Task: estimate the r²SCAN+U result for MnO(OH)2 (C2/m).
Answer: unit cell volume 202.3 Å³ and number of atoms in the cell 24

Q: What does PET-OMat-S (machine-learned potential) give for CdMnS₂ (P3m1) (remark: not the ground state)?
A: The unit cell volume (Z = 1) is 96.43 Å³ and the volume per atom is 24.11 Å³.

Task: estimate the r2SCAN meta-GGA result for Ir₆NiRu (Cmmm).
Answer: unit cell volume 220.8 Å³ and number of formula units Z 2

Q: What does MACE-MPA-0+D3(BJ) (machine-learned potential) give for M-yttrium orthotantalate (C2/c)?
A: The unit cell volume is 298.2 Å³ and the number of atoms in the cell is 24.